First-principles data

| Formula | Symmetry | Case | Functional | Percentage ratio of third-order to harmonic forces under classical thermal sampling | Γ_4ph as a percentage of Γ_total for heat-carrying phonons | off-diagonal contribution to lattice thermal conductivity in percent |
|---|---|---|---|---|---|---|
| SnGe₃S₄ | #6 | at 300 K | r2SCAN+rVV10 | 19 | 8 | 3 |
| γ-AlH₃ | - | at 300 K | r²SCAN | 18 | 17 | 4 |